[HSE06 + SOC] LiNbO3-type PbZnO₃: ni(900 K) = 8.7e+16 cm⁻³
[r2SCAN + SOC] YAg₃Te₃ [R-3]: ni(600 K) = 5.3e+14 cm⁻³, ni(900 K) = 6.7e+16 cm⁻³
[r2SCAN + SOC] K₄PdP₂S₈ [P-1]: ni(900 K) = 6.8e+15 cm⁻³
[hybrid DFT (HSE06)] CsNdTe₂ [R-3m]: ni(900 K) = 1e+15 cm⁻³
[r2SCAN + SOC] YCu₄In [F-43m] (remark: The undoped crystal's own electrons and holes change the coefficient by 10 μV/K or more up to 10²⁰ per cm³ at 300 K, up to 10²¹ at 600 K and up to 10²¹ at 900 K, and the second set's often at heavier doping and lower temperature too. Those values hang on the overlap, and on giving electrons and holes the same relaxation time. r2SCAN can close a real gap. HSE06 gives these bands no gap): ni(300 K) = 6.3e+19 cm⁻³, ni(600 K) = 9.6e+19 cm⁻³, ni(900 K) = 1.6e+20 cm⁻³
[r2SCAN + SOC] PdIn6Ga2O8 [Fm-3m] (remark: The undoped crystal's own electrons and holes change the coefficient by 10 μV/K or more up to 10¹⁸ per cm³ at 900 K, and the second set's often at heavier doping and lower temperature too. Those values hang on the gap, and on giving electrons and holes the same relaxation time. r2SCAN usually makes a gap too narrow. HSE06 gives these bands a gap of 1.86 eV; The holes are so heavy that they may hop rather than move in bands, which the calculation assumes): ni(900 K) = 7.2e+16 cm⁻³
[HSE06 + SOC] BaTaO2N [P4/mmm]: ni(900 K) = 1.2e+16 cm⁻³
[HSE06 + SOC] zuktamrurite (iron diphosphide): ni(900 K) = 1.9e+16 cm⁻³
[r2SCAN + SOC] hexagonal chromium disilicide (remark: The undoped crystal's own electrons and holes change the coefficient by 10 μV/K or more up to 10¹⁹ per cm³ at 600 K and up to 10²⁰ at 900 K, and the second set's often at heavier doping and lower temperature too. Those values hang on the gap, and on giving electrons and holes the same relaxation time. HSE06 gives these bands a gap of 1.37 eV): ni(300 K) = 1.4e+15 cm⁻³, ni(600 K) = 1.3e+18 cm⁻³, ni(900 K) = 2e+19 cm⁻³
[r2SCAN + SOC] Mg₃Sb₂ (magnesium antimonide) [P-3m1] (remark: The undoped crystal's own electrons and holes change the coefficient by 10 μV/K or more up to 10¹⁸ per cm³ at 600 K and up to 10¹⁹ at 900 K, and the second set's often at heavier doping and lower temperature too. Those values, of which some even have their sign reversed, hang on the gap, and on giving electrons and holes the same relaxation time. r2SCAN usually makes a gap too narrow. HSE06 gives these bands a gap of 0.48 eV): ni(300 K) = 1.1e+15 cm⁻³, ni(600 K) = 3.9e+17 cm⁻³, ni(900 K) = 3.8e+18 cm⁻³